With HSE, we obtain for Bi_Ge at the GaAs/Ge(001) heterointerface (1.55×10¹⁴ per cm²) a segregation energy (from the interior of Ge) of -0.06 eV.
With r²SCAN, we obtain for δ-AuSn (P63/mmc) a colour CIELAB (L*) of 91, a colour CIELAB (a*) of 0.00, a colour CIELAB (b*) of 4 and a colour CIELAB (C*) of 4.